Calculated properties

- AlInZr6 (P4/mmm, tetragonal): HSE06 lowest zone-centre optic mode frequency (negative when imaginary) 114.2 cm^-1
- 9R-BaO3Ru, sheared by +5.4% between the [1-100] and [11-20] axes: PBEsol lowest zone-centre optic mode frequency (negative when imaginary) 51.16 cm^-1